Calculated properties

Si, Al$_{Si}$-Pt$_{Si}$ | r2SCAN | (0/+1) donor level above the valence band: 0.21 eV | (-1/0) acceptor level above the valence band: 0.52 eV
CaCuZn3 [Cmcm] | r2SCAN | NN Cu–Zn separation: 2.42 angstrom | NN Ca–Cu separation: 3.13 angstrom
R-3m GeSb2Te4(0001) on P4/nmm BiOF(001) | r2SCAN+rVV10 with HSE06 band edges | ΔE$_{v}$ (GeSb$_{2}$Te$_{4}$ relative to BiOF): 2.67 eV
NbP$_{4}$O$_{12}$ [C2/c, No. 15] | r2SCAN | C44: 49.2 GPa | C55: 42.7 GPa | C66: 25.4 GPa | C15: 44.7 GPa | C25: -2.2 GPa | C35: 5.2 GPa
Lu$_{7}$YO$_{12}$ [I2$_{1}$2$_{1}$2$_{1}$, No. 24] | r2SCAN (remark: signs depend on the cell's orientation) | second harmonic generation (SHG) coefficient d$_{14}$: 0.14 pm/V
Ba$_{2}$Pd$_{5}$Au$_{5}$ [Pmmm, No. 47] | r2SCAN | density of states at the Fermi level: 0.23 per eV per atom
TlLuTe$_{2}$ [R$\bar{3}$m, No. 166], Va$_{Lu}$ defect, optimal growth conditions for forming the defect | r2SCAN+rVV10 with HSE06 band edges | formation energy for E$_{F}$ in the middle of the band gap: -1.37 eV
Na$_{3}$UO$_{4}$ [I4/mmm, No. 139] | r2SCAN+U shifted to the HSE06 gap | energy at which direct absorption first reaches 1 per micrometre: 5.34 eV | calculated E$_{onset}$ − E$_{g}$: 1.58 eV | energy at which direct absorption first reaches 10 per micrometre: 5.61 eV | 589 nm absorption coefficient due to k-conserving transitions: 0.00 per μm | maximum theoretical PV efficiency for a 0.5-micrometer-thick absorber (direct absorption only): 0.0 %
half-Heusler TiNiGe, temperature: 300, bands: hse06, carriers: holes, doping: 19 | phonons at Γ and the response to a field (r2SCAN) | low-frequency dielectric constant used as input to AMSET: 26.3 | effective polar-optical-phonon (POP) energy: 40 meV
MgPdGa [Pnma, No. 62] | r2SCAN | Mg-site V$_{zz}$: -0.90 ×10²¹ V/m² | η of the EFG at Mg: 0.64 | absolute value of the nuclear quadrupole coupling constant of magnesium: 4.31 MHz | highest-frequency Mg NQR line: 1.21 MHz | Pd-site V$_{zz}$: 2.89 ×10²¹ V/m² | η of the EFG at Pd: 0.63
ScMnCu4 [F-43m] | r2SCAN with spin–orbit coupling | orbital moment of Mn for a-axis magnetisation: 0.003 μ_B | orbital moment of Cu for a-axis magnetisation: 0.005 μ_B
Hf$_{2}$BiAs [R3m, No. 160] | r2SCAN | average volume of hafnium atoms by Bader partitioning: 15.8 Å^3 | average volume of bismuth atoms by Bader partitioning: 32.6 Å^3 | average volume of arsenic atoms by Bader partitioning: 25.5 Å^3
TaNb2Au [P4mm] | r2SCAN | first-neighbor distance r(Nb–Nb): 2.81 angstrom | NN Ta–Nb separation: 2.82 angstrom | NN Ta–Au separation: 2.88 angstrom
monoclinic BiMnO$_{3}$ [C2/c, No. 15] | r2SCAN+U | dE_g/dP: -58.4 meV/GPa | calculated derivative of the band gap with respect to ln V: 5.93 eV | calculated slope of the minimum direct gap vs. ln(V/V$_{0}$): 5.60 eV | d(log moment)/d(log volume): 0.14 | hydrostatic bulk modulus: 102 GPa
Yb4ZrN4 [R-3m] | r2SCAN (remark: the magnetic order is undecided) | maximum local magnetic moment: 0.48 μ_B | saturation magnetization: 0.00 T | absolute value of the spin polarization at E$_{F}$: 0.00 %
Ag$_{2}$CdSiSeS$_{3}$ [Cm, No. 8] | r2SCAN+rVV10 with the gap of HSE06, with independent particles | highest principal refractive index n$_{max}$ (1550 nm): 2.50